Q: What does G0W0@HSE06 with spin-orbit coupling give for zinc-blende indium monobismuthide?
A: The E_inv (G0W0, negative for inverted bands) is -2.19 eV, the energy margin of the topological classification (G0W0) is 2.19 eV and the persistent inversion energy in the single-shot GW approximation is -2.19 eV.

Task: estimate the G0W0@HSE06 with spin-orbit coupling result for LiCdBi in F-43m.
Answer: E_inv (G0W0, negative for inverted bands) -1.65 eV, energy margin of the topological classification (G0W0) 1.65 eV and persistent inversion energy in the single-shot GW approximation 0.00 eV